{"compound": "Al5PdY3", "space_group": "P-62m, hexagonal", "method": "DFT-r2SCAN", "compression modulus [GPa]": 89}